{"formula": "α-PbO2-type TiO2", "case": "Ge_Ti, 1 out of 8", "xc": "MACE-MPA-0 (machine-learned potential)", "ΔE_sub [eV]": 4.43}
{"formula": "Si7C5Ge2", "sg": "Imm2, No. 44", "case": "Sn_Ge, 1 out of 4", "xc": "r2SCAN+SOC", "remark": "doubtful: it includes the strain energy of another functional's geometry", "ΔE_sub [eV]": 0.95}
{"formula": "β-BiI", "case": "S_I (site 2 of 2), 1 out of 12", "xc": "SevenNet-0 (machine-learned potential)", "remark": "doubtful: it includes the strain energy of another functional's geometry", "ΔE_sub [eV]": 0.63}
{"formula": "MgCu4Zn3", "sg": "P4/mmm", "case": "In substituting for Zn (site 3 of 3), 1 in 12", "xc": "PBEsol", "ΔE_sub [eV]": 0.48}